Computed values

Within DFT-PBEsol, KTaO2 in P63/mmc is found to have a unit cell volume (8 atoms) of 99.30 Å³.

Within PET-OMAD-S (machine-learned potential), NiAs-type ZrTe in P63/mmc is found to have a unit cell volume of 93.03 Å³, a number of formula units Z of 2 and a volume per atom of 23.26 Å³.